First-principles data

Calculations on MnCaBr4 (C2/m) with r2SCAN + spin-orbit coupling yield a magnetic anisotropy energy of 0.034 meV per magnetic atom.